First-principles data

tetragonal IrPtZn2 in P4/mmm | r2SCAN meta-GGA | convex hull distance ΔE_hull: 14 meV/atom | cohesive energy: 4.36 eV/atom | DOS at the Fermi level: 0.24 per eV per atom | bare electronic specific heat coefficient γ: 2.24 mJ/(mol K²) | density: 15.62 g/cc | E_form (SOC): -0.394 eV/atom
Ni5Ir4 in I4/mmm | r2SCAN meta-GGA | convex hull distance ΔE_hull: 75 meV/atom | cohesive energy: 5.69 eV/atom | DOS at the Fermi level: 1.27 per eV per atom | bare electronic specific heat coefficient γ: 27.00 mJ/(mol K²) | density: 15.88 g/cc | E_form (SOC): 0.045 eV/atom
orthorhombic CsAgSe in Cmcm, element: Ag | r2SCAN+rVV10, harmonic | high-to-low edge ratio of the lowest-lying vibrational band gap at the r2SCAN level (1 if no gap opens): 1.39 | phonon zero-point energy computed with the r2SCAN functional: 17.0 meV/atom | lattice vibrational entropy (r2SCAN, T = 298 K): 154.5 J/(mol K) | average vibrational frequency of Ag (r2SCAN): 89 cm⁻¹ | average spring constant of silver atoms at the r2SCAN level with a dispersion correction: 86 N/m
amorphous Si54Y40B6 oxide | r2SCAN+rVV10 (remark: a learned potential made the glass) | S_vib(300 K): 2.02 k_B per atom | zero point energy E_ZP: 89.2 meV/atom
CaGeSe2 in Pm | r2SCAN+rVV10, quasi-harmonic to first order, at constant pressure, with the electrons' part, if any | heat capacity at constant pressure at 300 K (r2SCAN): 96.8 J/(mol K)
tetragonal Ca2Pd4InAs3 in P-4m2 | r2SCAN meta-GGA | convex hull distance ΔE_hull: 80 meV/atom | cohesive energy: 3.93 eV/atom | DOS at the Fermi level: 0.49 per eV per atom | bare electronic specific heat coefficient γ: 11.6 mJ/(mol K²) | density: 7.18 g/cc
Sc4As3Sb in Cmmm | r2SCAN meta-GGA | lowest optical phonon frequency at Γ (imaginary shown as negative): 99.14 cm⁻¹ | average linear CTE at 300 K: 11.08 ×10⁻⁶ K⁻¹ | Grüneisen constant γ at 300 K: 1.585 | heat capacity at 300 K under constant pressure: 190.80 J/(mol K) | absolute entropy at 298.15 K: 249.20 J/(mol K)
BaZn5 in Cmcm | r2SCAN meta-GGA | 50 K vibrational entropy: 33.6 J/(mol K) | 100 K vibrational entropy: 97.2 J/(mol K) | 200 K vibrational entropy: 186.6 J/(mol K) | 298 K vibrational entropy: 243.6 J/(mol K) | 600 K vibrational entropy: 346.2 J/(mol K) | 1000 K vibrational entropy: 422.4 J/(mol K)
MnFeSi2 in P21 | r2SCAN meta-GGA | convex hull distance ΔE_hull: 37 meV/atom | cohesive energy: 4.60 eV/atom | DOS at the Fermi level: 0.50 per eV per atom | bare electronic specific heat coefficient γ: 4.72 mJ/(mol K²) | density: 6.11 g/cc
monoclinic RhPdCu3 in Cm | r2SCAN meta-GGA | convex hull distance ΔE_hull: 69 meV/atom | cohesive energy: 4.26 eV/atom | DOS at the Fermi level: 0.64 per eV per atom | bare electronic specific heat coefficient γ: 7.55 mJ/(mol K²) | density: 10.43 g/cc
amorphous Si67Ti20Li13 oxide | r2SCAN+rVV10 (remark: a learned potential made the glass) | S_vib(300 K): 1.83 k_B per atom | zero point energy E_ZP: 95.9 meV/atom
AuTe2S in P-1 | r2SCAN+rVV10 | convex hull distance ΔE_hull: 121 meV/atom | cohesive energy: 2.94 eV/atom | DOS at the Fermi level: 0.32 per eV per atom | bare electronic specific heat coefficient γ: 3.04 mJ/(mol K²) | density: 7.53 g/cc | E_form (SOC): 0.043 eV/atom